| crystal | symmetry | method | Abbe number Vd | spread of the absorption onset energy E_onset between polarisations [eV] | ion-clamped dielectric constant within the independent-particle approximation (IPA) | abs. coeff. (589 nm) [per μm] |
|---|---|---|---|---|---|---|
| monoclinic Th2CaO5 | P21/c | r²SCAN with independent particles and HSE06's gap | 42.0 | 0.12 | 4.04 | 0.00 |